formula	symmetry	method	result
NaCuMnO$_2$	Pnma, No. 62	PBE+U	conventional cell volume (20 atoms) 270.8 Å³
Li$_2$PdPb$_2$	Fddd, No. 70	r2SCAN	volume of the unit cell 860.8 Å³; number of atoms in the cell 40